DFT results

compound & space group & functional & average volume per atom [Å3/atom] \\
\hline
CsScP2Se2S5 & C2 & r²SCAN+rVV10 & 26.7 \\